Calculated properties

r2SCAN+rVV10 with HSE06 band edges predicts that the barium titanate (100) (Amm2)/silicon(110) (Fd3̄m) heterojunction, fit 4 has a valence-band edge of BaTiO₃ above that of Si of -2.53 eV and a conduction-band edge of BaTiO₃ above that of Si of -0.131 eV.
r2SCAN+rVV10 gives Pd2RuTe6 (Pnnm) a worst-axis ρ0λ of 40.7 ×10⁻¹⁶ Ω m².
r2SCAN+U gives NiMnCr₂O₆ (R3) a net spin moment of 0.7 μB/atom.
a dielectric-dependent hybrid + SOC predicts that the β-Ga1.25Al0.75O3/β-Ga0.5Al1.5O3 interface (substrate: β-Ga0.5Al1.5O3(001)) has a conduction-band edge of β-Ga0.5Al1.5O3 above that of β-Ga1.25Al0.75O3 of 0.744 eV, a calculated energy gap of β-Ga1.25Al0.75O3 of 6.108 eV and a calculated energy gap of β-Ga0.5Al1.5O3 of 7.041 eV.
r2SCAN+rVV10 predicts that the pentamolybdenum trisilicide (110) (I4/mcm)/Ba₂ZnBi₂(010) (Ibam) interface (remark: this method failed a lab check: work of separation) has an interface separation energy of 1.36 J/m2.
r2SCAN predicts that Ag3In3Ga8 (Immm) has a density of states at the Fermi level of 0.33 per eV per atom.
r2SCAN predicts that Na₃AgZr₂Se₆ (C2/m) has an Ag 4d orbital occupancy per atom of 9.9, a VBM-referenced center of mass of the occupied Ag 4d partial DOS of -3.01 eV, a Zr 4d orbital occupancy per atom of 2.6, a Se 4p orbital occupancy per atom of 4.9 and a VBM-referenced center of mass of the occupied Se 4p partial DOS of -2.43 eV.
r2SCAN+rVV10 predicts that the (010) facet of K₃GaTe₃ (P2₁/c) (top layer KTe, then KTe and K) has a γ_surf of 0.3 J/m2.